Q: What does r²SCAN+U shifted to the HSE06 gap give for monoclinic CaMnTi(PO4)3 (Cc, #9)?
A: The theoretical onset above band gap is 0.10 eV, the onset of direct absorption at 10 per μm is 3.28 eV, the direct absorption at 589 nm is 0.00 per μm and the efficiency of an ideal solar cell 0.5 μm thick by direct absorption is 7.3 %.